First-principles data

formula & symmetry & functional & result \\
\hline
rhombohedral thallium oxychloride & R$\bar{3}$m & r2SCAN+rVV10 & total spin moment per formula unit 0.00 μB \\
Mg4Te3S & Pmm2 & r2SCAN meta-GGA & net magnetic moment per formula unit 0.00 μB \\